Simulation summary

compound, method, cell volume V (20 atoms) [Å³]
double perovskite Ca2InNbO6, PBE0, 248.8